[r²SCAN with HSE06 band edges] ScB12 on diamond(111) (remark: this method failed its lab check): barrier height Φ_Bn = 4.71 eV, barrier height Φ_Bp = 0.58 eV